Q: What does r2SCAN give for Ga2Zn3Y in No. 12?
A: The imaginary part of the interband dielectric function at 0.5 eV is 45, the imaginary part of the interband dielectric function at 0.75 eV is 40, the imaginary part of the interband dielectric function at 1 eV is 33, the imaginary part of the interband dielectric function at 1.25 eV is 34, the imaginary part of the interband dielectric function at 1.5 eV is 34 and the imaginary part of the interband dielectric function at 2 eV is 29.